Q: What does r2SCAN+rVV10 with HSE06 band edges give for the point defect Ti_i in ilmenite-type O3SnTi (remark: further charges may be stable)?
A: The number of singly occupied orbitals in the +3 charge state is 1, the number of singly occupied orbitals in the +2 charge state is 2 and the number of singly occupied orbitals in the +1 charge state is 3.

Task: estimate the LDA result for ordered SnS0.4Te0.6 [Cm] (biaxially strained by +2% in the (001) plane).
Answer: lowest Γ-point phonon frequency excluding acoustic modes (imaginary reported as negative) 29.26 1/cm

Task: estimate the r2SCAN result for Zr6OS [R-3].
Answer: Zr 4d orbital occupancy per atom 3.0, barycentre of the filled part of the Zr 4d band referenced to the Fermi energy -1.74 eV, O 2p orbital occupancy per atom 4.8, barycentre of the filled part of the O 2p band referenced to the Fermi energy -7.30 eV, S 3p orbital occupancy per atom 4.3 and barycentre of the filled part of the S 3p band referenced to the Fermi energy -6.02 eV

Q: What does r2SCAN+rVV10 give for La5OP4 [I4]?
A: The ⟨q_Bader⟩(La) is 1.69 e, the ⟨q_Bader⟩(P) is -1.75 e and the ⟨q_Bader⟩(O) is -1.43 e.